crystal & space group & functional & result \\
\hline
fcc tin & - & r²SCAN & conventional cell volume (4 atoms) 109.3 Å³ \\
NaAlSi5 & Cmc21 & LAK & conventional cell volume 569.2 Å³; number of formula units Z 4 \\
BaYCu$_{2}$Pb$_{2}$ & P$\bar{3}$m1, No. 164 & PET-MAD-S 1.6 (machine-learned potential) & conventional cell volume 158.1 Å³; number of atoms in the cell 6 \\
Ga$_{2}$Al$_{3}$N$_{3}$P$_{2}$ & R3m, No. 160 & LDA & conventional cell volume (hexagonal axes, Z = 3) 415.2 Å³ \\
Tl2TiCl2Br4 & C2/m & GGA-PBEsol & conventional cell volume 502.7 Å³; number of atoms in the cell 18; volume per atom 27.93 Å³ \\
AgMg & Pm-3m & MACE-MPA-0 (machine-learned potential) & conventional cell volume (Z = 1) 36.99 Å³ \\
KSrAs & P6$_{3}$/mmc, No. 194 & optB86b-vdW & conventional cell volume (6 atoms) 176.0 Å³ \\
Mg$_{2}$ZnAl$_{3}$ & P6$_{3}$/mmc, No. 194 & r²SCAN & conventional cell volume 213.4 Å³; number of formula units Z 2; volume per atom 17.78 Å³ \\
Ta2W4C3N3 & Cm & rev-vdW-DF2 & conventional cell volume (24 atoms) 252.9 Å³ \\
A15 Nb$_{3}$Ga & - & r²SCAN & conventional cell volume (8 atoms) 137.5 Å³ \\
Bi$_{2}$Rh & C2/m, No. 12 & GGA-PBEsol & conventional cell volume 141.6 Å³; number of formula units Z 2; volume per atom 23.59 Å³ \\
Cu2CaGeTe4 & I-42m & r²SCAN+D3(BJ)-ATM+SOC & conventional cell volume (Z = 2) 478.8 Å³ \\